Computed values

With r2SCAN, we obtain for Rh3IrAl4 (Pmmm, No. 47) a plasma frequency of 4.59 eV, a rms Fermi velocity of 6.68 ×10⁵ m/s, a resistivity times mean free path of 19.0 ×10⁻¹⁶ Ω m², a lowest plasma frequency of 4.44 eV, a highest plasma frequency of 4.76 eV and a resistivity times mean free path along best axis of 17.6 ×10⁻¹⁶ Ω m².
Calculations on HfTi2Se6 (P-31m) with r2SCAN+rVV10 yield a plasma frequency of 0.52 eV, a rms Fermi velocity of 2.40 ×10⁵ m/s, a resistivity times mean free path of 508 ×10⁻¹⁶ Ω m², a lowest plasma frequency of 0.21 eV, a highest plasma frequency of 0.61 eV and a resistivity times mean free path along best axis of 377 ×10⁻¹⁶ Ω m².
With r2SCAN, we obtain for Pd2CuAl3 (P4/mmm, No. 123) a plasma frequency of 7.00 eV, a rms Fermi velocity of 10.1 ×10⁵ m/s, a resistivity times mean free path of 10.5 ×10⁻¹⁶ Ω m², a lowest plasma frequency of 6.06 eV, a highest plasma frequency of 7.42 eV and a resistivity times mean free path along best axis of 9.56 ×10⁻¹⁶ Ω m².
With r2SCAN, we obtain for NiHf2S4 (Fd-3m, No. 227) a plasma frequency of 1.14 eV, a rms Fermi velocity of 2.30 ×10⁵ m/s and a resistivity times mean free path of 92.8 ×10⁻¹⁶ Ω m².
With r2SCAN, we obtain for La2Au (Pnma) a plasma frequency of 2.81 eV, a rms Fermi velocity of 3.25 ×10⁵ m/s, a resistivity times mean free path of 20.9 ×10⁻¹⁶ Ω m², a lowest plasma frequency of 2.13 eV, a highest plasma frequency of 3.10 eV and a resistivity times mean free path along best axis of 16.2 ×10⁻¹⁶ Ω m².
With r2SCAN, we obtain for MnNi4Pt4 (I4/mmm, No. 139) a plasma frequency of 5.28 eV, a rms Fermi velocity of 4.33 ×10⁵ m/s, a resistivity times mean free path of 9.68 ×10⁻¹⁶ Ω m², a lowest plasma frequency of 5.23 eV, a highest plasma frequency of 5.38 eV and a resistivity times mean free path along best axis of 9.13 ×10⁻¹⁶ Ω m².
With r2SCAN, we obtain for HfCuIn (P6_3mc, No. 186) a plasma frequency of 2.63 eV, a rms Fermi velocity of 4.86 ×10⁵ m/s, a resistivity times mean free path of 36.9 ×10⁻¹⁶ Ω m², a lowest plasma frequency of 2.07 eV, a highest plasma frequency of 2.86 eV and a resistivity times mean free path along best axis of 31.5 ×10⁻¹⁶ Ω m².
Calculations on SrRhGa4 (Pmma, No. 51) with r2SCAN yield a plasma frequency of 3.94 eV, a rms Fermi velocity of 6.62 ×10⁵ m/s, a resistivity times mean free path of 22.1 ×10⁻¹⁶ Ω m², a lowest plasma frequency of 3.29 eV, a highest plasma frequency of 4.54 eV and a resistivity times mean free path along best axis of 17.4 ×10⁻¹⁶ Ω m².
Calculations on VWCrMn (F-43m, No. 216) with r2SCAN yield a plasma frequency of 4.85 eV, a rms Fermi velocity of 5.80 ×10⁵ m/s, a resistivity times mean free path of 13.2 ×10⁻¹⁶ Ω m² and a spin polarisation of current of -18 %.
With r2SCAN, we obtain for V3W2Cr4 (P-3m1, No. 164) a plasma frequency of 5.63 eV, a rms Fermi velocity of 5.66 ×10⁵ m/s, a resistivity times mean free path of 9.25 ×10⁻¹⁶ Ω m², a lowest plasma frequency of 5.30 eV, a highest plasma frequency of 5.78 eV and a resistivity times mean free path along best axis of 8.75 ×10⁻¹⁶ Ω m².
Calculations on USbAs (P4/nmm, No. 129) with r2SCAN yield a plasma frequency of 2.33 eV, a rms Fermi velocity of 4.13 ×10⁵ m/s, a resistivity times mean free path of 43.7 ×10⁻¹⁶ Ω m², a lowest plasma frequency of 0.76 eV, a highest plasma frequency of 2.80 eV and a resistivity times mean free path along best axis of 30.8 ×10⁻¹⁶ Ω m².
With r2SCAN, we obtain for Ca3Pt8Au (R3m, No. 160) a plasma frequency of 4.17 eV, a rms Fermi velocity of 4.34 ×10⁵ m/s, a resistivity times mean free path of 14.1 ×10⁻¹⁶ Ω m², a lowest plasma frequency of 4.02 eV, a highest plasma frequency of 4.24 eV and a resistivity times mean free path along best axis of 14.0 ×10⁻¹⁶ Ω m².
Calculations on La3Ir3Si (C2/m) with r2SCAN yield a plasma frequency of 2.18 eV, a rms Fermi velocity of 2.87 ×10⁵ m/s, a resistivity times mean free path of 32.2 ×10⁻¹⁶ Ω m², a lowest plasma frequency of 1.70 eV, a highest plasma frequency of 2.54 eV and a resistivity times mean free path along best axis of 23.9 ×10⁻¹⁶ Ω m².
With r2SCAN, we obtain for VNiZn2 (P4/mmm, No. 123) a plasma frequency of 3.12 eV, a rms Fermi velocity of 4.58 ×10⁵ m/s, a resistivity times mean free path of 24.7 ×10⁻¹⁶ Ω m², a lowest plasma frequency of 2.63 eV, a highest plasma frequency of 3.33 eV and a resistivity times mean free path along best axis of 20.9 ×10⁻¹⁶ Ω m².
With r2SCAN, we obtain for Ca3Pt2P3 (Cmcm) a plasma frequency of 2.79 eV, a rms Fermi velocity of 4.83 ×10⁵ m/s, a resistivity times mean free path of 34.2 ×10⁻¹⁶ Ω m², a lowest plasma frequency of 1.07 eV, a highest plasma frequency of 4.43 eV and a resistivity times mean free path along best axis of 15.0 ×10⁻¹⁶ Ω m².
Calculations on Ba6Te3SCl2 (C2/m, No. 12) with r2SCAN+rVV10 yield a plasma frequency of 2.94 eV, a rms Fermi velocity of 5.71 ×10⁵ m/s, a resistivity times mean free path of 33.2 ×10⁻¹⁶ Ω m², a lowest plasma frequency of 2.85 eV, a highest plasma frequency of 2.99 eV and a resistivity times mean free path along best axis of 31.8 ×10⁻¹⁶ Ω m².
With r2SCAN, we obtain for VWRh6 (P-6m2, No. 187) a plasma frequency of 4.74 eV, a rms Fermi velocity of 4.38 ×10⁵ m/s, a resistivity times mean free path of 10.5 ×10⁻¹⁶ Ω m², a lowest plasma frequency of 4.63 eV, a highest plasma frequency of 4.96 eV and a resistivity times mean free path along best axis of 9.07 ×10⁻¹⁶ Ω m².
Calculations on TaVAl (Amm2) with r2SCAN yield a plasma frequency of 1.47 eV, a rms Fermi velocity of 1.40 ×10⁵ m/s, a resistivity times mean free path of 34.6 ×10⁻¹⁶ Ω m², a lowest plasma frequency of 0.96 eV, a highest plasma frequency of 1.84 eV and a resistivity times mean free path along best axis of 23.0 ×10⁻¹⁶ Ω m².
Calculations on Ta3Fe2Ru (P4/mmm, No. 123) with r2SCAN yield a plasma frequency of 4.24 eV, a rms Fermi velocity of 4.24 ×10⁵ m/s, a resistivity times mean free path of 12.6 ×10⁻¹⁶ Ω m², a lowest plasma frequency of 3.07 eV, a highest plasma frequency of 4.72 eV and a resistivity times mean free path along best axis of 10.1 ×10⁻¹⁶ Ω m².
With r2SCAN, we obtain for Hf2N (I4_1/amd, No. 141) a plasma frequency of 3.63 eV, a rms Fermi velocity of 4.21 ×10⁵ m/s, a resistivity times mean free path of 17.2 ×10⁻¹⁶ Ω m², a lowest plasma frequency of 3.41 eV, a highest plasma frequency of 4.02 eV and a resistivity times mean free path along best axis of 17.1 ×10⁻¹⁶ Ω m².
With r2SCAN, we obtain for Sc3MgGa12 (P4/mmm, No. 123) a plasma frequency of 6.07 eV, a rms Fermi velocity of 7.67 ×10⁵ m/s, a resistivity times mean free path of 11.3 ×10⁻¹⁶ Ω m², a lowest plasma frequency of 5.77 eV, a highest plasma frequency of 6.21 eV and a resistivity times mean free path along best axis of 11.0 ×10⁻¹⁶ Ω m².
With r2SCAN, we obtain for LaRuRhB2 (F222, No. 22) a plasma frequency of 3.17 eV, a rms Fermi velocity of 4.90 ×10⁵ m/s, a resistivity times mean free path of 24.7 ×10⁻¹⁶ Ω m², a lowest plasma frequency of 2.68 eV, a highest plasma frequency of 3.71 eV and a resistivity times mean free path along best axis of 18.0 ×10⁻¹⁶ Ω m².
With r2SCAN, we obtain for YCuAl2 (R-3m) a plasma frequency of 3.57 eV, a rms Fermi velocity of 3.96 ×10⁵ m/s, a resistivity times mean free path of 17.0 ×10⁻¹⁶ Ω m², a lowest plasma frequency of 2.69 eV, a highest plasma frequency of 3.94 eV and a resistivity times mean free path along best axis of 14.6 ×10⁻¹⁶ Ω m².
Calculations on Sr2SnSbS5 (Cmc2_1, No. 36) with r2SCAN+rVV10 yield a plasma frequency of 2.33 eV, a rms Fermi velocity of 5.01 ×10⁵ m/s, a resistivity times mean free path of 55.7 ×10⁻¹⁶ Ω m², a lowest plasma frequency of 0.26 eV, a highest plasma frequency of 3.95 eV and a resistivity times mean free path along best axis of 20.3 ×10⁻¹⁶ Ω m².
With r2SCAN, we obtain for V5Sb4 (I4/m, No. 87) a plasma frequency of 2.17 eV, a rms Fermi velocity of 3.51 ×10⁵ m/s, a resistivity times mean free path of 39.4 ×10⁻¹⁶ Ω m², a lowest plasma frequency of 0.90 eV, a highest plasma frequency of 3.54 eV and a resistivity times mean free path along best axis of 15.4 ×10⁻¹⁶ Ω m².
Calculations on Sr3CaPd2 (C2/m, No. 12) with r2SCAN+rVV10 yield a plasma frequency of 2.38 eV, a rms Fermi velocity of 4.25 ×10⁵ m/s, a resistivity times mean free path of 39.3 ×10⁻¹⁶ Ω m², a lowest plasma frequency of 2.18 eV, a highest plasma frequency of 2.59 eV and a resistivity times mean free path along best axis of 34.0 ×10⁻¹⁶ Ω m².
With r2SCAN, we obtain for Ti6Pd5Sb (Cmmm, No. 65) a plasma frequency of 3.43 eV, a rms Fermi velocity of 3.16 ×10⁵ m/s, a resistivity times mean free path of 13.8 ×10⁻¹⁶ Ω m², a lowest plasma frequency of 2.94 eV, a highest plasma frequency of 3.70 eV and a resistivity times mean free path along best axis of 12.1 ×10⁻¹⁶ Ω m².
With r2SCAN, we obtain for ScPtGa5 (P4/mmm) a plasma frequency of 5.97 eV, a rms Fermi velocity of 8.78 ×10⁵ m/s, a resistivity times mean free path of 12.5 ×10⁻¹⁶ Ω m², a lowest plasma frequency of 4.06 eV, a highest plasma frequency of 6.73 eV and a resistivity times mean free path along best axis of 10.0 ×10⁻¹⁶ Ω m².
Calculations on LaAuAl6 (P4/mmm, No. 123) with r2SCAN yield a plasma frequency of 3.47 eV, a rms Fermi velocity of 5.99 ×10⁵ m/s, a resistivity times mean free path of 26.5 ×10⁻¹⁶ Ω m², a lowest plasma frequency of 3.12 eV, a highest plasma frequency of 3.64 eV and a resistivity times mean free path along best axis of 24.7 ×10⁻¹⁶ Ω m².
Calculations on CaLaMn2O6 (Pmn21) with r2SCAN+U yield a plasma frequency of 2.98 eV, a rms Fermi velocity of 5.31 ×10⁵ m/s, a resistivity times mean free path of 31.1 ×10⁻¹⁶ Ω m², a lowest plasma frequency of 2.88 eV, a highest plasma frequency of 3.04 eV and a resistivity times mean free path along best axis of 30.2 ×10⁻¹⁶ Ω m².
Calculations on Mg8NiSn2 (Immm, No. 71) with r2SCAN yield a plasma frequency of 4.13 eV, a rms Fermi velocity of 6.71 ×10⁵ m/s, a resistivity times mean free path of 20.6 ×10⁻¹⁶ Ω m², a lowest plasma frequency of 3.59 eV, a highest plasma frequency of 4.83 eV and a resistivity times mean free path along best axis of 16.2 ×10⁻¹⁶ Ω m².
Calculations on Mg2Ni3IrSi4 (P-4m2) with r2SCAN yield a plasma frequency of 4.77 eV, a rms Fermi velocity of 6.35 ×10⁵ m/s, a resistivity times mean free path of 14.3 ×10⁻¹⁶ Ω m², a lowest plasma frequency of 3.36 eV, a highest plasma frequency of 5.34 eV and a resistivity times mean free path along best axis of 11.3 ×10⁻¹⁶ Ω m².